First-principles data

## orthorhombic Sc2Se (space group Cmcm, orthorhombic)
r2SCAN results
plasma energy ħω_p: 2.4 eV
Fermi velocity vF (rms): 0.27 ×10⁶ m/s
density of states at the Fermi level for both spins: 0.70 per eV per atom
Eliashberg coupling constant λ: 0.29
transport e-ph coupling strength (λtr): 0.30
phonon energy at 50% of the integrated transport EPC strength λtr: 20 meV

## Au5Sn (space group R32)
r2SCAN results
plasma energy ħω_p: 6.6 eV
Fermi velocity vF (rms): 1.07 ×10⁶ m/s
density of states at the Fermi level for both spins: 0.27 per eV per atom
Eliashberg coupling constant λ: 0.58
transport e-ph coupling strength (λtr): 0.60
phonon energy at 50% of the integrated transport EPC strength λtr: 5.5 meV

## orthorhombic Ag3Sc (space group Pmmn, orthorhombic)
r2SCAN results
plasma energy ħω_p: 4.6 eV
Fermi velocity vF (rms): 0.57 ×10⁶ m/s
density of states at the Fermi level for both spins: 0.44 per eV per atom
Eliashberg coupling constant λ: 0.21
transport e-ph coupling strength (λtr): 0.22
phonon energy at 50% of the integrated transport EPC strength λtr: 12 meV

## Zr6ON (space group R-3)
r2SCAN results
plasma energy ħω_p along a: 2.3 eV
c-axis plasma frequency: 3.0 eV

## tetragonal Ag2Y (space group I4/mmm, tetragonal)
r2SCAN results
plasma energy ħω_p: 4.6 eV
Fermi velocity vF (rms): 0.66 ×10⁶ m/s
density of states at the Fermi level for both spins: 0.39 per eV per atom
Eliashberg coupling constant λ: 0.19
transport e-ph coupling strength (λtr): 0.20
phonon energy at 50% of the integrated transport EPC strength λtr: 11 meV

## tetragonal CoPd2 (space group I4/mmm, tetragonal)
PBEsol results
plasma frequency of the majority-spin carriers: 5.1 eV
Fermi-level DOS of majority-spin electrons: 0.18 per eV per atom
electron-phonon coupling strength in the majority-spin channel: 0.10
transport EPC parameter in the majority spin channel: 0.093
Drude plasma energy ħω_p in the minority-spin channel: 4.1 eV
minority-spin electronic density of states N_↓(EF): 0.79 per eV per atom

## AlB2-type B2Hf
r2SCAN results
plasma energy ħω_p: 4.8 eV
Fermi velocity vF (rms): 1.02 ×10⁶ m/s
density of states at the Fermi level for both spins: 0.08 per eV per atom
Eliashberg coupling constant λ: 0.14
transport e-ph coupling strength (λtr): 0.14
phonon energy at 50% of the integrated transport EPC strength λtr: 26 meV

## orthorhombic AuInPdPt (space group Pmmm, orthorhombic)
r2SCAN results
plasma energy ħω_p: 3.8 eV
Fermi velocity vF (rms): 0.79 ×10⁶ m/s
density of states at the Fermi level for both spins: 0.15 per eV per atom
Eliashberg coupling constant λ: 0.13
transport e-ph coupling strength (λtr): 0.14
phonon energy at 50% of the integrated transport EPC strength λtr: 10 meV

## orthorhombic Al5BaCuIr (space group Imm2, orthorhombic)
PBEsol + SOC results
plasma energy ħω_p: 4.2 eV
Fermi velocity vF (rms): 0.66 ×10⁶ m/s
density of states at the Fermi level for both spins: 0.30 per eV per atom
Eliashberg coupling constant λ: 0.30
transport e-ph coupling strength (λtr): 0.29
phonon energy at 50% of the integrated transport EPC strength λtr: 18 meV

## Sr2Rh4ZnAs3 (space group P-4m2)
r2SCAN results
plasma energy ħω_p along a: 3.7 eV
c-axis plasma frequency: 3.5 eV

## rhombohedral Ge5Te6 (space group R-3m, rhombohedral)
PBEsol + SOC results
plasma energy ħω_p: 3.6 eV
Fermi velocity vF (rms): 0.49 ×10⁶ m/s
electron–phonon coupling-weighted log-average phonon energy ħω_log: 8.6 meV
coupling-weighted RMS phonon energy: 11 meV
EPC constant λ × second moment of the phonon energy ⟨ω²⟩: 80 meV²
λ-weighted median phonon energy: 9.1 meV

## MnP-type ZrTe (space group Pnma)
r2SCAN results
plasma energy ħω_p: 2.0 eV
Fermi velocity vF (rms): 0.31 ×10⁶ m/s
electron–phonon coupling-weighted log-average phonon energy ħω_log: 14 meV
coupling-weighted RMS phonon energy: 17 meV
EPC constant λ × second moment of the phonon energy ⟨ω²⟩: 82 meV²
λ-weighted median phonon energy: 15 meV

## tetragonal RhRu4Ti5 (space group P4/mmm, tetragonal)
r2SCAN results
plasma energy ħω_p: 3.9 eV
Fermi velocity vF (rms): 0.46 ×10⁶ m/s
electron–phonon coupling-weighted log-average phonon energy ħω_log: 19 meV
coupling-weighted RMS phonon energy: 23 meV
EPC constant λ × second moment of the phonon energy ⟨ω²⟩: 170 meV²
λ-weighted median phonon energy: 20 meV

## orthorhombic S2SbSc4 (space group Cmcm, orthorhombic)
PBEsol + SOC results
plasma energy ħω_p along a: 2.4 eV
ωp (E ∥ b): 1.8 eV
c-axis plasma frequency: 1.9 eV